DFT results

* orthorhombic FeAl6(111) contact on orthorhombic Ba2ZnSb2(010): r²SCAN+rVV10 with HSE06 band edges (remark: this method failed a lab check: a barrier's change between two metals on one substrate) electron barrier 0.09 eV, hole barrier 0.52 eV
* cubic Au(111) contact on cubic Rb2S(110), lattice match 2: r²SCAN+rVV10 with HSE06 band edges (remark: this method failed a lab check: a barrier's change between two metals on one substrate) electron barrier 1.30 eV, hole barrier 1.66 eV
* cubic Cr(100) contact on orthorhombic In4Se3(010): r²SCAN+rVV10 with HSE06 band edges (remark: this method failed a lab check: a barrier's change between two metals on one substrate) electron barrier 0.453 eV, hole barrier 0.170 eV
* a-Ca0.5Ti0.5O1.09N0.27–4H-SiC interface: r²SCAN with hybrid band edges (remark: a learned potential made the glass; this method failed a lab check: barrier for electrons) electron barrier -0.073 eV
* LuSi/Si(110) Schottky contact, with Zn segregated at the interface: r²SCAN with HSE06 band edges (remark: this method failed its lab check) electron barrier 0.49 eV, hole barrier 0.63 eV
* tetragonal CoPt(001) contact on cubic MnS(100): r²SCAN+rVV10 with HSE06 band edges (remark: this method failed a lab check: a barrier's change between two metals on one substrate) electron barrier 0.833 eV, hole barrier 1.99 eV
* a-Be0.6Ti0.4O1.4–4H-SiC interface: r²SCAN with hybrid band edges (remark: a learned potential made the glass; this method failed a lab check: barrier for electrons) electron barrier -0.167 eV
* orthorhombic Pd2B(101) contact on orthorhombic FeAs2(010): r²SCAN+rVV10 with HSE06 band edges (remark: this method failed a lab check: a barrier's change between two metals on one substrate) electron barrier 0.392 eV, hole barrier 0.932 eV
* cubic CoSi2(111) contact on hexagonal BeO(11-20): r²SCAN+rVV10 with HSE06 band edges (remark: this method failed a lab check: a barrier's change between two metals on one substrate) electron barrier 4.65 eV, hole barrier 4.94 eV
* W(110) [Im-3m] contact on cubic AgI(110): r²SCAN+rVV10 with HSE06 band edges (remark: this method failed a lab check: a barrier's change between two metals on one substrate) electron barrier 0.25 eV, hole barrier 2.03 eV
* cubic TiN(100) contact on hexagonal SrCuAs(10-10): r²SCAN+rVV10 with HSE06 band edges (remark: this method failed a lab check: a barrier's change between two metals on one substrate) electron barrier 0.439 eV, hole barrier 0.0854 eV
* hexagonal Re(10-11) contact on orthorhombic Ta3N5(110): r²SCAN+rVV10 with HSE06 band edges (remark: this method failed a lab check: a barrier's change between two metals on one substrate) electron barrier 0.19 eV, hole barrier 2.05 eV
* Pd(001) on HfO2(−111) (baddeleyite structure): r²SCAN+rVV10 with HSE06 band edges electron barrier 2.60 eV
* TiGe2 on O-terminated diamond(111): r²SCAN with HSE06 band edges (remark: this method failed its lab check) electron barrier 4.09 eV, hole barrier 1.20 eV
* P4/mmm MnPd(001) on Fm-3m Ar(100): r²SCAN+rVV10 with HSE06 band edges (remark: this method failed a lab check: a barrier's change between two metals on one substrate) electron barrier 3.72 eV, hole barrier 6.69 eV
* Fm-3m La(111) on I41/amd ThSiO4(100): r²SCAN+rVV10 with HSE06 band edges (remark: this method failed a lab check: a barrier's change between two metals on one substrate) electron barrier 1.38 eV, hole barrier 5.42 eV
* LaSi/Si(001) Schottky contact, with H segregated at the interface: r²SCAN with HSE06 band edges (remark: this method failed its lab check) electron barrier 0.24 eV, hole barrier 0.88 eV
* cubic TmTl(110) contact on orthorhombic GeS(001): r²SCAN+rVV10 with HSE06 band edges (remark: this method failed a lab check: a barrier's change between two metals on one substrate; 4f levels left out) electron barrier 0.789 eV, hole barrier 0.899 eV
* cubic Ta(100) contact on cubic NaI(100): r²SCAN+rVV10 with HSE06 band edges (remark: this method failed a lab check: a barrier's change between two metals on one substrate) electron barrier 0.78 eV, hole barrier 3.69 eV
* RhIn/In2AsP(001) Schottky contact: r²SCAN with HSE06 band edges (remark: this method failed its lab check) electron barrier -0.12 eV, hole barrier 0.87 eV
* Cu(111) on ZrO2(001) (baddeleyite structure): r²SCAN+rVV10 with HSE06 band edges electron barrier 1.27 eV [experimental value: Cu on ZrO2: Schottky barrier for electrons 3.25 eV (ALD film on (100) Si, internal photoemission)]
* Hf/ZnSe(110) Schottky contact: r²SCAN with HSE06 band edges (remark: this method failed a lab check: a barrier's change between two contacts on one III–V crystal; this method failed a lab check: a barrier's change between two nitrides or other such compounds on Si or Ge) electron barrier 0.51 eV, hole barrier 1.78 eV
* Ge in place of Si at the interface of CoSi2(110) on Si(110), 1.59×10¹⁴ per cm²: r²SCAN (remark: an idealized interface; this method failed its lab check) electron barrier 0.33 eV, hole barrier 0.45 eV
* ZrOs2/SiGe(001) Schottky contact: r²SCAN with HSE06 band edges (remark: this method failed its lab check) electron barrier 0.52 eV, hole barrier 0.51 eV
* CoSi/Si(001) Schottky contact, with Bi segregated at the interface: r²SCAN with HSE06 band edges (remark: this method failed its lab check) electron barrier 0.44 eV, hole barrier 0.68 eV
* Rh2P/c-BN(001) Schottky contact: r²SCAN with HSE06 band edges (remark: this method failed its lab check) electron barrier 3.82 eV, hole barrier 1.96 eV
* orthorhombic SrSn(010) contact on cubic KF(100): r²SCAN+rVV10 with HSE06 band edges (remark: this method failed a lab check: a barrier's change between two metals on one substrate) electron barrier 0.819 eV, hole barrier 7.58 eV
* Pm-3m YAg(110) on Fd-3m ZnRh2O4(110): r²SCAN+rVV10 with HSE06 band edges (remark: this method failed a lab check: a barrier's change between two metals on one substrate) electron barrier 0.945 eV, hole barrier 1.99 eV
* cubic ZrN(100) contact on cubic KI(100): r²SCAN+rVV10 with HSE06 band edges (remark: this method failed a lab check: a barrier's change between two metals on one substrate) electron barrier 0.30 eV, hole barrier 4.41 eV
* Fd-3m TiW(100) [bcc (100)] on Cmc21 Mg2PN3(100): r²SCAN+rVV10 with HSE06 band edges (remark: this method failed a lab check: a barrier's change between two metals on one substrate) electron barrier 2.25 eV, hole barrier 2.90 eV
* TaSi2/Si(110) Schottky contact, with S segregated at the interface: r²SCAN with HSE06 band edges (remark: this method failed its lab check) electron barrier 0.23 eV, hole barrier 0.89 eV
* a-Si0.9Be0.1O1.9–GaN interface: r²SCAN with hybrid band edges (remark: a learned potential made the glass; this method failed a lab check: barrier for electrons) electron barrier 3.824 eV